Simulation summary

NiCrO₃ (R3̄) by DFT (r2SCAN) → theoretical density 5.59 g/cm³, energy above the lowest-energy combination of other phases 22 meV per atom, atomisation energy per atom 5.10 eV atom⁻¹
SbAsTe2Se (R3m) by r2SCAN+D4 → theoretical density 6.13 g/cm³, energy above the lowest-energy combination of other phases 33 meV per atom
RbPt (P6₃/mmc) by DFT (PBE) → theoretical density 6.62 g/cm³, energy above the lowest-energy combination of other phases 24 meV per atom, atomisation energy per atom 3.15 eV atom⁻¹, DOS(EF) 0.51 per eV per atom
Tl₂CrCl₄ (Cmce) by r2SCAN+U → theoretical density 5.03 g/cm³
Na2PtBi (P63/mmc) by DFT (r2SCAN) → theoretical density 7.41 g/cm³, atomisation energy per atom 2.87 eV atom⁻¹, DOS(EF) 0.58 per eV per atom
SrZrF₅ (C2/c) by DFT (r2SCAN) → theoretical density 3.58 g/cm³, energy above the lowest-energy combination of other phases 145 meV per atom, atomisation energy per atom 5.58 eV atom⁻¹
CePt₄Be₄ (P4₂/nmc) by DFT (r2SCAN) → theoretical density 12.57 g/cm³, energy above the lowest-energy combination of other phases 63 meV per atom, atomisation energy per atom 5.48 eV atom⁻¹, DOS(EF) 0.53 per eV per atom
Tl₄SnSe₃ (I4cm) by r2SCAN+rVV10 → theoretical density 8.47 g/cm³, energy above the lowest-energy combination of other phases 16 meV per atom, atomisation energy per atom 3.03 eV atom⁻¹; vs measured: Tl4SnSe3 (P4/ncc): density = 8.25 g/cm³ (directly measured)
Li₆Ca₃(BO₃)₄ (P312) by DFT (r2SCAN) → theoretical density 2.57 g/cm³, energy above the lowest-energy combination of other phases 106 meV per atom, atomisation energy per atom 5.63 eV atom⁻¹
Ra2Sn (Pnma) by DFT (r2SCAN) → theoretical density 6.48 g/cm³, energy above the lowest-energy combination of other phases -54 meV per atom, atomisation energy per atom 2.69 eV atom⁻¹
Ag₅Pb₂O₆ (P1̄) by DFT (r2SCAN) → theoretical density 8.41 g/cm³, energy above the lowest-energy combination of other phases 59 meV per atom, atomisation energy per atom 3.36 eV atom⁻¹, DOS(EF) 0.09 per eV per atom
Ca₃H(BH₄)₂As (P2₁) by DFT (r2SCAN) → theoretical density 1.98 g/cm³, energy above the lowest-energy combination of other phases 19 meV per atom, atomisation energy per atom 3.43 eV atom⁻¹